First-principles data

Formula  Space group  Functional  Result
tetragonal CeB4  P4/mbm  r2SCAN  states at the Fermi level 0.56 per eV per atom
MgHf3  I4/mmm  r2SCAN  field gradient Vzz (Mg) 1.01 ×10²¹ V/m²; field gradient's asymmetry (Mg) 0.00; quadrupole coupling size (Mg) 4.87 MHz; highest NQR line (Mg) 1.46 MHz